DFT results

HSE predicts that triclinic Na$_{2}$Ni(C$_{5}$O$_{5}$)$_{2}$·6H$_{2}$O in P-1, No. 2 has a max. abs. magnetic moment per Ni atom (within atomic spheres) of 1.72 μB.
HSE gives tetragonal NbVO$_{4}$ in I4$_{1}$/a, No. 88 a max. abs. magnetic moment per V atom (within atomic spheres) of 1.57 μB.
HSE predicts that CrS2IO8 in C2/m has a max. abs. magnetic moment per Cr atom (within atomic spheres) of 2.45 μB.
HSE gives Tl2Ra2Cu2HgO8 in I4mm a max. abs. magnetic moment per Cu atom (within atomic spheres) of 0.68 μB.
HSE predicts that orthorhombic Ba$_{3}$CrN$_{3}$ in Cmcm, No. 63 has a max. abs. magnetic moment per Cr atom (within atomic spheres) of 0.71 μB.
HSE predicts that monoclinic Sr$_{3}$Cr$_{2}$ZrO$_{9}$ in C2, No. 5 has a max. abs. magnetic moment per Cr atom (within atomic spheres) of 1.65 μB.
HSE predicts that rhombohedral TlSn(SO$_{4}$)$_{2}$ in R-3, No. 148 has a max. abs. magnetic moment per Sn atom (within atomic spheres) of 0.24 μB.
HSE gives orthorhombic MgNiGeO$_{4}$ in Imma, No. 74 a max. abs. magnetic moment per Ni atom (within atomic spheres) of 1.71 μB.
HSE predicts that rhombohedral PaNF in R-3m, No. 166 has a max. abs. magnetic moment per Pa atom (within atomic spheres) of 0.66 μB.
HSE gives NH4Fe(SO4)2·2H2O in P1 a max. abs. magnetic moment per Fe atom (within atomic spheres) of 4.09 μB.
HSE gives Sc7RhCl12 in R-3, No. 148 a max. abs. magnetic moment per Sc atom (within atomic spheres) of 0.57 μB.
HSE predicts that orthorhombic NaCe(CO$_{3}$)$_{2}$ in Pmc2$_{1}$, No. 26 has a max. abs. magnetic moment per Ce atom (within atomic spheres) of 0.96 μB.
HSE predicts that rhombohedral Sr$_{3}$YbRhO$_{6}$ in R-3c, No. 167 has a max. abs. magnetic moment per Yb atom (within atomic spheres) of 0.98 μB.
HSE predicts that CoF3 in C222 has a max. abs. magnetic moment per Co atom (within atomic spheres) of 3.18 μB. In the lab, CoF3 (rhombohedral VF3 type, R-3c) shows an ordered moment of 4.4 μB (for Co, neutron diffraction).
HSE predicts that CuMgPt2O6 in Cmmm has a max. abs. magnetic moment per Cu atom (within atomic spheres) of 0.68 μB.
HSE predicts that HfTiI6 in C2/m has a max. abs. magnetic moment per Ti atom (within atomic spheres) of 1.49 μB.